Calculated properties

Cu3Mg(OH)6Cl2 (P-3m1) by BEEF-vdW -> cell volume (18 atoms) 207.9 Å³, volume per atom 11.55 Å³
MnCoSi2 (P21) by PBEsol -> volume of the conventional unit cell 86.80 Å³, number of formula units Z 2, volume per atom 10.85 Å³
N₇Zr₆ (R3̄) by r²SCAN -> volume of the unit cell (hexagonal axes, Z = 3) 497.2 Å³
Au₂Cs₂Si (Fd3̄m) by PBE -> unit-cell volume (40 atoms) 1422 Å³
GaNbPd₆ (P4/mmm) by r²SCAN -> volume of the conventional unit cell 119.7 Å³, number of atoms in the cell 8
LiIr(SO4)2 (C2/m) by r²SCAN -> unit cell volume 267.4 Å³, number of formula units Z 2, volume per atom 11.14 Å³
Li₂FeSiO₄ (lithium iron orthosilicate) (P2₁/c) by r2SCAN+U -> cell volume V (32 atoms) 333.8 Å³
CsP₂S₃Se₄Y (C2) by r2SCAN+rVV10 -> cell volume 631.8 Å³, number of atoms in the cell 22
AuMg₃N (Pm3̄m) by PET-OMAD-S (machine-learned potential) -> conventional cell volume 75.84 Å³, number of atoms in the cell 5
Cu2SiSe3 (Cc) by PET-OMat-S (machine-learned potential) -> unit-cell volume (Z = 4) 510.8 Å³
OY₃ (R3̄c) by MACE-MPA-0 (machine-learned potential) -> conventional cell volume (hexagonal axes) 558.6 Å³, number of formula units Z 6
SrCO3 (Ama2) by PBE -> unit cell volume 295.2 Å³, number of formula units Z 4
Co₇P₅Sb₂ (Cmc2₁) by PBE -> unit-cell volume 743.7 Å³, number of atoms in the cell 56
Al₂O₅Si (C2/c) by r²SCAN -> unit-cell volume 289.6 Å³, number of formula units Z 4
Ge2ZrHfO6 (P4/mmm) by MACE-MPA-0 (machine-learned potential) -> unit cell volume 141.2 Å³, number of formula units Z 1
HfN₄Ti₃ (Pmmm) by r²SCAN -> cell volume 80.92 Å³, number of atoms in the cell 8
Ta₃W₂ (R3̄m) by HSE06 -> unit cell volume (hexagonal axes, 15 atoms) 255.5 Å³
HgPb₄Se₄Te (I4/m) by PBEsol -> volume of the unit cell 565.0 Å³, number of formula units Z 2
chalcopyrite-type ZGP by rev-vdW-DF2+U -> unit-cell volume (Z = 4) 323.9 Å³, volume per atom 20.25 Å³
KLi₄Rb₃Te₄ (P1̄) by HSE06 -> volume of the unit cell 764.7 Å³, number of atoms in the cell 24, volume per atom 31.86 Å³
Ga₂MgSe₂Te₂ (C2) by HSE06 -> unit cell volume 407.0 Å³, number of atoms in the cell 14
K2MgZnF6 (Fm-3m) by LDA -> unit cell volume 498.4 Å³, number of formula units Z 4
pyrochlore cadmium pyrotantalate by CHGNet 0.3.0 (machine-learned potential) -> volume of the conventional unit cell 1165 Å³, number of atoms in the cell 88
RhRuScY (P4mm) by r²SCAN -> conventional cell volume (4 atoms) 72.00 Å³
Ag₂Cd₃Cu₇ (P4̄m2) by PBEsol -> conventional cell volume (12 atoms) 170.2 Å³, volume per atom 14.19 Å³
Rh₂YZn₁₀ (Fmmm) by r²SCAN -> volume of the unit cell (52 atoms) 801.3 Å³
Mo₈Ta (I4/mmm) by r²SCAN -> unit cell volume (18 atoms) 285.7 Å³
BiO₃Sb (Pnma) by r2SCAN+rVV10 -> unit-cell volume (20 atoms) 341.4 Å³
Pd (palladium) by PBE -> cell volume 61.53 Å³, number of atoms in the cell 4
Ir₂PdZn₃Zr₃ (P6̄2m) by r²SCAN -> unit cell volume (9 atoms) 153.5 Å³, volume per atom 17.06 Å³
NbP₂Ta (Pmma) by PBE -> conventional cell volume (8 atoms) 129.5 Å³
Co₆Dy₃Sn₅ (Immm) by r2SCAN+rVV10 -> volume of the unit cell 510.4 Å³, number of atoms in the cell 28